According to r²SCAN+rVV10, Mn₂La (P4/nmm) has a density of 5.85 g/cm³, an energy above competing phases of 139 meV/atom, a cohesive energy of 3.58 eV/atom and a states at Fermi level of 1.51 per eV per atom.
According to DFT-PBEsol, Os₂IrO₆ (P4₂/mnm) has a density of 11.72 g/cm³, an energy above competing phases of -2 meV/atom and a states at Fermi level of 0.54 per eV per atom.
At the r²SCAN+rVV10 level, amorphous P–Se (9 at.% P and 91 at.% Se) (remark: a learned potential made the glass) shows a density of 4.10 g/cm³.
According to DFT-r2SCAN, Ag4AuRu3(SO4)8 (P-1) has a density of 4.50 g/cm³, a cohesive energy of 4.19 eV/atom and a states at Fermi level of 0.111 per eV per atom.